Computed values

Compound & Symmetry & Functional & Calculated band-gap energy [eV] \\
\hline
SrMg3(P2O7)2 & P21/c & HSE06 & 7.3 \\